ZnGaAl3 in P21/m by r2SCAN → resistivity times mean free path along worst axis 8.38 ×10⁻¹⁶ Ω m²
Sn₂PtSrSi in I4mm, tetragonal by r2SCAN → formation energy -0.64 eV/atom
Cs2O2 in Immm, Cl on O's site, in the growth that favours it most by r²SCAN+rVV10 with HSE06 band edges → formation energy with Fermi level at valence band top (charge +1) 2.30 eV, formation energy with Fermi level at valence band top (charge 0) 1.95 eV, formation energy with Fermi level at valence band top (charge -1) 3.25 eV
Ni10Sn5P3 in P-1 by r2SCAN → volume 14.3 Å³/atom
amorphous Si3N4, interstitial Ag, mean over sites by HSE06 (remark: this method missed its lab check in oxides; a learned potential made the glass; only 1 of 6 sites gave a value) → vertical level above valence band (charge +3 to +2) 0.01 eV, vertical level below conduction band (charge +3 to +2) 4.47 eV
Ca3SeC3 in P-6m2, +2% biaxial strain in the (0001) plane by HSE06 → volume 19.7 Å³/atom
RhCo₇ in Imm2, orthorhombic by r2SCAN → volume 11.2 Å³/atom
BiBa₂ in I4/mmm, tetragonal by r²SCAN+rVV10 → mean Bader charge (Ba) 0.94 e, mean Bader charge (Bi) -1.89 e